With r²SCAN, we obtain for the calcium iron nickel silicide CaFeNiSi2 (C2) a unit cell volume of 451.4 Å³ and a number of formula units Z of 6.